r2SCAN+rVV10 with HSE06 band edges gives a selenium antisite on the zinc site in Cd4ZnSe5 (R3m) a number of unpaired electrons per defect of charge +1 of 1, a number of unpaired electrons per defect of charge 0 of 0.00 and a number of unpaired electrons per defect of charge -1 of 1.

OFR2 predicts that La2NiZn (Amm2) (at 4.5 GPa) has a DOS near E_F (about ±0.2 eV) of 1.017 states/eV per atom and a ⟨v_F⟩ of 2.526 10⁵ m/s.

r2SCAN+rVV10 gives rock-salt KF(100) on rhombohedral Sb2Te3(0001) a work per unit area to separate the interface into two free surfaces of 0.17 J/m2, a minimum interfacial distance of 3.60 angstrom and an interface dipole of -0.41 eV.

r2SCAN+U shifted to the HSE06 gap gives CsCoPO4 (P21/c) a refractive index in the long-wavelength limit of 1.63, a clamped-ion dielectric permittivity ε(∞) of 2.65, a n(589 nm) of 1.65, a double refraction at long wavelengths of 0.004, an optical birefringence at 589 nm of 0.004 and an Abbe value of 55.

r2SCAN with HSE06 band edges gives copper in an interstitial position in palladium(IV) fluoride (Fdd2) (remark: further charges may be stable) a number of unpaired electrons per defect of charge +1 of 0.00 and a number of unpaired electrons per defect of charge 0 of 1.

DFT-r2SCAN predicts that LaNi2PtB (Imma) has a V_zz(La) of -5.80 ×10²¹ V/m², an abs(C_Q) for La of 28.9 MHz, a highest La NQR frequency of 6.19 MHz, a V_zz(Ni) of -3.82 ×10²¹ V/m² and a η_Q(Ni) of 0.85.

DFT-r2SCAN gives RbTmMo2O8 (C2/c) an electron DOS effective mass of 5.0 m0, an effective conduction band density of states (300 K) of 2.8e+20 cm⁻³, an energy separation to the next conduction band of 0.13 eV, a hole effective mass m_h* of 4.6 m0, a hole DOS effective mass of 7.2 m0 and an effective density of states in the valence band at 300 K of 4.8e+20 cm⁻³.

r2SCAN+rVV10 gives the (012) surface of SnGeSeS (Pmc21) a γ_surf of 0.4 J/m2.

WC predicts that a neutral Al-on-P antisite (next to 3 Al and 1 Ga) in GaAl3P3As (Pm) (32-atom cell, from the pure elements) (remark: doubtful: it includes the strain energy of another functional's geometry) has an energy of formation of 3.8 eV.

DFT-r2SCAN gives Ca3(BO3)2 (P-1) an electron effective mass at 10° from [111] of 0.53 m0, an electron effective mass at 16° from [1−10] of 0.83 m0 and an electron effective mass at 16° from [11−1] of 0.84 m0.

DFT-r2SCAN gives the (101) surface of Hf2O (Pnnm) a work function φ of 3.5 eV.

r2SCAN+rVV10 with HSE06 band edges predicts that the cubic InP(111)B/cubic SrF2(111) interface, fit 2 has a VBO (film − the substrate) of 3.15 eV and a CBO (film − the substrate) of -4.54 eV. As measured, the interface of SrF2 with InP has a valence band offset of 6.4 eV (in size, (001) face, photoemission) and a conduction band offset of 3.46 eV (in size, (001) face, photoemission).